Simulation summary

formula  symmetry  theory  rhodium electric field gradient (Vzz) [×10²¹ V/m²]  quadrupole asymmetry parameter for rhodium  indium electric field gradient (Vzz) [×10²¹ V/m²]  quadrupole asymmetry parameter for indium  magnitude of CQ(In) [MHz]  highest In NQR frequency [MHz]
Mg3Rh2In2  R-3m  r²SCAN  1.82  0.00  15.0  0.00  280  46.7